First-principles data

DFT-LDA predicts that NaCl-type MgSe has a mean high-frequency relative permittivity of 6.740, a direction-averaged CLTE at room temperature of 16.06 ppm/K, a Grüneisen γ(300 K) of 1.685, a C_p at room temperature of 48.02 J/(mol K), a S at 298.15 K of 65.04 J/(mol K) and an isotropically averaged refractive index n(λ → ∞) of 2.596. Measurements on MgSe (Fm-3m) find an electronic permittivity of 5.95 (rock-salt), a heat capacity of 47.98 J/(mol K) (rock salt, 298 K), a standard entropy of 62.76 J/(mol K) (rock salt, 298 K) and a refractive index of 2.48 (halite type, at 589 nm). PET-OMAD-S (machine-learned potential) gives SrGaSiH (P3m1) a S at 298.15 K of 103.80 J/(mol K).